Calculated properties

[PBEsol] C₂ScV (space group P6̄m2, No. 187): 300 K nanowire resistivity for a square cross section 8 nm on a side = 22.4 μΩ·cm
[PBEsol] GePoTi (space group P4/nmm, No. 129): 300 K nanowire resistivity for a square cross section 8 nm on a side = 38.1 μΩ·cm
[PBEsol] SrCuSbF (space group P4/nmm): 300 K nanowire resistivity for a square cross section 8 nm on a side = 36.4 μΩ·cm
[PBEsol] SrAg (space group Cmcm): 300 K nanowire resistivity for a square cross section 8 nm on a side = 16.8 μΩ·cm
[PBEsol] B₄ScV (space group P6/mmm, No. 191): 300 K nanowire resistivity for a square cross section 8 nm on a side = 23.4 μΩ·cm
[PBEsol] AlLi₂Mg (space group F4̄3m, No. 216): 300 K nanowire resistivity for a square cross section 8 nm on a side = 21.4 μΩ·cm
[PBEsol] AlMoTi₂ (space group Fm3̄m, No. 225): 300 K nanowire resistivity for a square cross section 8 nm on a side = 52.8 μΩ·cm